DFT results

Calculations on Al2AuCu3 (space group I41/amd) with r2SCAN yield an energy of formation of -0.2 eV per atom.
With r2SCAN, we obtain for Hf2CN (space group P4/mmm) an energy of formation of -1.6 eV per atom.
With r²SCAN+rVV10, we obtain for GaScO3 (space group P63cm) an energy of formation of -3.0 eV per atom.
With r2SCAN, we obtain for Ti3Ir2NiAl2Si (space group Amm2) an energy of formation of -0.9 eV per atom.
With r2SCAN, we obtain for NiTi2Hf (space group P4/mmm) an energy of formation of -0.1 eV per atom.
Calculations on TcTa2 (space group I4/mmm) with r2SCAN yield an energy of formation of -0.4 eV per atom.
Calculations on Mo8C3P (space group P422) with optB88-vdW (remark: doubtful: it includes the strain energy of another functional's geometry) yield an energy of formation of 0.1 eV per atom.
With TM, we obtain for Ti3HfO (space group Pm-3m) an energy of formation of -1.1 eV per atom.
Calculations on CeRb3F6 (space group Fm-3m) with r²SCAN+U yield an energy of formation of -3.4 eV per atom.
With HSE06, we obtain for Ni2Nb (space group P6/mmm) an energy of formation of 0.0 eV per atom.
With r²SCAN+rVV10, we obtain for GeTa2O7 (space group C2) an energy of formation of -2.7 eV per atom.
Calculations on FeCmO3 (space group R3c) with r²SCAN+U yield an energy of formation of -2.7 eV per atom.
With r2SCAN, we obtain for ZnCu2Hf (space group P63/mmc) an energy of formation of -0.2 eV per atom.
Calculations on AuAgK2Se2 (space group P-6m2) with r2SCAN yield an energy of formation of -0.8 eV per atom.
Calculations on U2Y4O11 (space group C2) with r²SCAN+U yield an energy of formation of -3.8 eV per atom.
Calculations on SnCdZnMgSe4 (space group I-4) with HSE06 yield an energy of formation of -0.7 eV per atom.
With PET-OMat-S (machine-learned potential), we obtain for Ru3NiCo3 (space group R3m) an energy of formation of 0.2 eV per atom.
Calculations on A15 Mo3Al (space group Pm-3n) with rVV10 yield an energy of formation of -0.2 eV per atom.
With r2SCAN, we obtain for Al2GaPt5 (space group Pbam) an energy of formation of -0.8 eV per atom.
With MACE-MPA-0 (machine-learned potential), we obtain for Zn2CuBa (space group R3m) an energy of formation of -0.2 eV per atom.
With r2SCAN, we obtain for Al4P2AsSb (space group P3m1) an energy of formation of -0.5 eV per atom.
With RPA@r²SCAN, we obtain for CH2As4 (space group P1) an energy of formation of 0.3 eV per atom.
Calculations on NbTiSiGe (space group Pmm2) with r²SCAN-L yield an energy of formation of -0.3 eV per atom.
Calculations on PbInPuBr6 (space group P-31c) with r²SCAN+U yield an energy of formation of -1.4 eV per atom.
With PBEsol, we obtain for V3Zn6Al2Ga (space group C2/m) an energy of formation of -0.2 eV per atom.
Calculations on WV2O7 (space group P21/c) with r²SCAN+U+rVV10 yield an energy of formation of -2.3 eV per atom.
Calculations on ZnFe7 (space group P4/mmm) with r2SCAN yield an energy of formation of 0.0 eV per atom.
With r2SCAN, we obtain for GaInHf6 (space group P4/mmm) an energy of formation of -0.2 eV per atom.
Calculations on NaCeP2Se6 (space group P21/c) with BEEF-vdW yield an energy of formation of -0.8 eV per atom.
With rev-vdW-DF2, we obtain for Tl2SeS (space group Fmmm) an energy of formation of -0.3 eV per atom.
Calculations on CuCoFe4 (space group P3m1) with r2SCAN yield an energy of formation of 0.0 eV per atom.
Calculations on foordite SnNb2O6 with MACE-MPA-0 (machine-learned potential) yield an energy of formation of -2.5 eV per atom.